DFT results

When Zn2SbI [P3m1] is calculated with DFT-LDA, the unit cell volume (Z = 1) is 118.4 Å³ and the volume per atom is 29.60 Å³.

We ran GGA-PBEsol on Cs2AuBr7 [I4/mmm] and found that its unit cell volume (20 atoms) is 708.1 Å³ and its volume per atom is 35.41 Å³.

We ran r²SCAN on PtGeO4 [I41md] and found that its unit cell volume (Z = 4) is 242.6 Å³ and its volume per atom is 10.11 Å³.

When VSe [P63/mmc] is calculated with HSE, the unit cell volume is 74.84 Å³ and the number of atoms in the cell is 4.

When ordered Si0.5Ge0.5 [Pmm2] is calculated with vdW-DF, the conventional cell volume (8 atoms) is 186.7 Å³.

We ran GGA-PBE on InP [P-6m2] and found that its cell volume V (2 atoms) is 44.27 Å³.

We ran GGA-PBEsol on Ag2AuSn [P4/mmm] and found that its volume of the conventional unit cell (4 atoms) is 73.05 Å³ and its volume per atom is 18.26 Å³.

We ran MACE-MPA-0 (machine-learned potential) on Gd3AsO7 [C2221] and found that its volume of the conventional unit cell (44 atoms) is 578.7 Å³ and its volume per atom is 13.15 Å³.

When SiC [Pm] is calculated with WC, the cell volume V is 83.80 Å³ and the number of atoms in the cell is 8.

We ran MACE-MPA-0 (machine-learned potential) on monoclinic CoSb2 and found that its unit-cell volume (12 atoms) is 246.2 Å³.

We ran r²SCAN+D3(BJ)-ATM on KZn2BSe3Cl2 [R32] and found that its cell volume (hexagonal axes, Z = 3) is 694.2 Å³.

We ran SevenNet-l3i5 (machine-learned potential) on GeTi3O8 [Cmmm] and found that its conventional cell volume (Z = 2) is 251.2 Å³ and its volume per atom is 10.47 Å³.

We ran r²SCAN+rVV10 on InCmBr6 [C2] and found that its conventional cell volume (16 atoms) is 533.6 Å³.

We ran r²SCAN+rVV10 on Sc6BiSb5 [C2/m] and found that its unit cell volume (24 atoms) is 609.8 Å³ and its volume per atom is 25.41 Å³.

We ran PET-OMat-S (machine-learned potential) on Fe3AuAlB7 [Pm] and found that its unit cell volume is 112.4 Å³ and its number of atoms in the cell is 12.

We ran PBE+U on GaFeO3 [Pm-3m] (remark: doubtful) and found that its unit cell volume (5 atoms) is 55.56 Å³ and its volume per atom is 11.11 Å³.

We ran r²SCAN on BiTaO4 [I41/amd] and found that its volume of the unit cell is 378.7 Å³ and its number of atoms in the cell is 24.

When monoclinic FeAsO4 [P21/c] is calculated with GGA-PBEsol (remark: not the ground state), the cell volume V (Z = 4) is 301.9 Å³.

When LaYO3 [P3m1] is calculated with GGA-PBEsol, the unit-cell volume is 73.13 Å³ and the number of atoms in the cell is 5.

When KLi3Ti2F12 [R-3] is calculated with r²SCAN, the conventional cell volume (hexagonal axes) is 3034 Å³ and the number of atoms in the cell is 108.

We ran r²SCAN on Pt4InGa3Ge4 [P-43m] and found that its volume of the conventional unit cell is 219.7 Å³ and its number of formula units Z is 1.

We ran r²SCAN on Tl3BiTe [P21/m] and found that its cell volume (Z = 2) is 356.2 Å³ and its volume per atom is 35.62 Å³.

When KSbF6 [R-3] is calculated with DFT-LDA, the cell volume V (hexagonal axes) is 324.0 Å³, the number of formula units Z is 3 and the volume per atom is 13.50 Å³.

When Pb3ZrTi2O9 [Pm] is calculated with GGA-PBEsol, the unit cell volume is 197.9 Å³ and the number of formula units Z is 1.

We ran vdW-DF3-opt2 on CsKGe2H6 [Pm] and found that its unit cell volume is 185.8 Å³ and its number of formula units Z is 1.

We ran r²SCAN on Cs4PdPb4 [C2/c] and found that its unit-cell volume (36 atoms) is 1599 Å³.

We ran PET-MAD-S 1.6 (machine-learned potential) on ScAlPAs [R3m] and found that its cell volume (hexagonal axes, Z = 6) is 587.9 Å³.

When RbS4I [F-43m] is calculated with RPBE, the cell volume V (24 atoms) is 1049 Å³.

When L10 CuNi [P4/mmm] is calculated with r²SCAN, the cell volume V is 21.73 Å³, the number of formula units Z is 1 and the volume per atom is 10.87 Å³.

We ran r²SCAN on ScHfN [Cmmm] and found that its unit-cell volume (Z = 4) is 185.4 Å³.

When PdNiO2 [R-3m] is calculated with GGA-PBEsol, the volume of the unit cell (hexagonal axes, 12 atoms) is 125.2 Å³ and the volume per atom is 10.43 Å³.

When Cr8O21 [P-1] is calculated with r²SCAN+U, the volume of the unit cell (29 atoms) is 406.0 Å³ and the volume per atom is 14.00 Å³.